Computed values

cubic MgCdAl₄O₈ (F4̄3m, no. 216) was studied in PBE, where its unit cell volume (56 atoms) equals 578.6 Å³ and its volume per atom equals 10.33 Å³.